Calculated properties

Task: estimate the DFT-r2SCAN result for CrAl₃ (space group I4/mmm) (under uniaxial strain of -1% in the [001] direction) (remark: not the ground state).
Answer: density of states within about 0.2 eV of the Fermi energy 0.315 states/eV per atom, degree of spin polarisation around EF -16.31 % and max. atomic spin moment ms 2.826 μ_B